Simulation summary

- V₅Sb₄ (space group No. 87): r2SCAN (remark: metallic, and in good metals electrons carry most of the heat) bulk over shear modulus 1.64, longitudinal sound speed 4.15 km/s, transverse sound speed 2.41 km/s, mean sound speed 2.67 km/s, Debye temperature 291 K, minimum lattice thermal conductivity 0.67 W/(m K)
- AgCdScY (space group No. 99): LDA density of states within about 0.2 eV of the Fermi level 1.025 states/eV per atom, mean Fermi velocity 2.801 10⁵ m/s
- Al₀.₇₅Ir₀.₂₅F₃ (space group No. 167), random solid solution: HSE06 computed band gap 4.26 eV
- Ge₂As₂S₇ (space group No. 7): HSE06 computed band gap 2.92 eV
- K2AuBr2Cl2 (space group Cmmm), -1.5% biaxial strain in the (001) plane: optB86b-vdW volume 29.8 Å³ per atom
- a-As₃₈S₆₂: r²SCAN+D3 (remark: a learned potential made the glass) computed gap without tail states 2.145 eV
- La₂PN₄ (space group No. 62): r2SCAN states at the Fermi level per eV per atom of its element (La 5d) 0.12, states at the Fermi level per eV per atom of its element (La 4f) 0.071, states at the Fermi level per eV per atom of its element (P 3p) 0.007, states at the Fermi level per eV per atom of its element (N 2p) 0.62
- BiLuO₃ (space group No. 15): r2SCAN field gradient Vzz (Bi) -51.0 ×10²¹ V/m², field gradient's asymmetry (Bi) 0.45, quadrupole coupling size (Bi) 521 MHz, highest NQR line (Bi) 85.4 MHz
- C₁₀H₁₈N₂NiO₈ (space group No. 14): r²SCAN+rVV10 mean electron effective mass 11.00 electron masses
- Bi₂FeBa₃O₉ (space group No. 164), at a pressure of 1.5 GPa: PET-OMat-S (machine-learned potential) volume 15.4 Å³ per atom
- AgBa₃I₂ (space group No. 12): r²SCAN+rVV10 energy above hull 18 meV/atom, cohesive energy 3.24 eV/atom, density 5.06 g/cm³, formation energy with spin-orbit coupling -1.107 eV/atom
- ScPSe₄ (space group No. 2): r²SCAN with spin–orbit coupling (remark: The undoped crystal's own electrons and holes change the coefficient by 10 μV/K or more up to 10¹⁸ per cm³ at 900 K, and the second set's often at heavier doping and lower temperature too. Those values hang on the gap, and on giving electrons and holes the same relaxation time. r2SCAN usually makes a gap too narrow. HSE06 gives these bands a gap of 1.72 eV) undoped Seebeck coefficient with scattering by density of states (600 K) -666 μV/K, undoped Seebeck coefficient with scattering by density of states (900 K) -482 μV/K
- Be₈W₃Nb (space group No. 156): r2SCAN resistivity times mean free path along worst axis 29.4 ×10⁻¹⁶ Ω m²
- SrSeF6 (space group C2/m): PBEsol static dielectric constant 8.5
- Zr₄Mg₃ (space group No. 176): r2SCAN electrons outside the atoms per formula unit 0.02
- Ir₂Rh₂CoCa₂B₄ (space group No. 69): r2SCAN states at the Fermi level 0.41 per eV per atom
- hexagonal Ba₄Ta₂O₉(0001)/monoclinic Ba₂TiO₄(010) interface: r²SCAN+rVV10 with HSE06 band edges valence offset (film less substrate) 0.461 eV, conduction offset (film less substrate) 0.296 eV
- InMgLiF₆ (space group No. 102): r2SCAN electron mass (in the ab plane) 0.65 m_e, electron mass (along c) 0.63 m_e
- Mg3NiPd2Ga3 (space group P-62m): r2SCAN interband ε2 (0.5 eV) 96, interband ε2 (0.75 eV) 61, interband ε2 (1 eV) 37, interband ε2 (1.25 eV) 34, interband ε2 (1.5 eV) 29, interband ε2 (2 eV) 14
- junction between In₀.₅₆₂₅Al₀.₃₇₅Ga₀.₀₆₂₅As and GaAsSb (Sb content 93.75%) grown on InP(110): HSE06 with spin–orbit coupling electron barrier from the first layer into the second 0.297 eV, hole barrier from the first layer into the second -1.05 eV, computed first layer's gap 1.18 eV, computed second layer's gap 0.428 eV
- ordered Si₀.₅Sn₀.₅ (space group No. 186), (0001) in-plane biaxial strain of -0.5%: MACE-MPA-0 (machine-learned potential) lowest optical phonon at the zone centre (negative if imaginary) 34.47 cm⁻¹
- MgCa₃Te₄ (space group No. 215): r2SCAN (remark: doubtful) hole mass (harmonic mean over directions) 4.839 m_e
- C10H24ClGaN2O2 (space group P-1): r²SCAN+rVV10 computed least direct gap 5.22 eV
- CrScLi₄O₆ (space group No. 5): r²SCAN+U shifted to the HSE06 gap refractive index at 589 nm (at 39° from c) 2.32, refractive index at 589 nm (along b) 2.58, refractive index at 589 nm (at 20° from a) 2.86
- CuLaTeSe (space group No. 14): r²SCAN+rVV10 elastic constant (C46) -1.3 GPa
- KFeF3 (space group Pm-3m): r2SCAN density of states within about 0.4 eV of the Fermi level 0.651 states/eV per atom, spin polarisation near the Fermi level -100 %, largest spin moment on one atom 3.598 μB [lab value: ordered moment 4.4 μB (perovskite, for Fe, neutron diffraction)]
- Zr₄O₁₁H₆ (space group No. 5): HSE06 computed least direct gap 5.40 eV
- hexagonal CrSi₂: HSE06 lattice constant a 4.351 Å, lattice constant c 6.280 Å, density 5.234 g/cm³, mean distance to the nearest neighbour 2.440 Å, shortest distance from Si to its first shell of neighbours 2.439 Å, longest distance from Si to its first shell of neighbours 2.516 Å [lab value: a = 4.424 Å (hexagonal CrSi2 type), density 4.98 g/cm³ (300 K)]
- PbBa₂TlO₆ (space group No. 53), start: r²SCAN: G0W0@r²SCAN quasiparticle weight Z at the Fermi level by G0W0 from r2SCAN 0.55, narrowing of the bands at the Fermi level by G0W0 from r2SCAN -6 %, occupied bandwidth by G0W0 from r2SCAN 11.93 eV
- SmKCs₂Cl₆ (space group No. 225): r²SCAN+rVV10 (remark: 4f levels left out) gap slope with pressure 4.2 meV/GPa, computed gap slope with log volume -0.09 eV, computed least direct gap slope with log volume -0.09 eV, hydrostatic bulk modulus 20.5 GPa
- MnK₂Cl₄F₂ (space group No. 12): r²SCAN+U energy above hull 21 meV/atom, density 2.53 g/cm³
- In₃Rh₄Ni₉ (space group No. 215), double counting: fixed, bands: r2scan, kelvin: 600: r²SCAN+DMFT at 600 K with a fixed double counting magnetic ions' share of the states at the poorer edge of the gap by DMFT, taken as 0 if there is no gap or a wide band sets it 0.00 %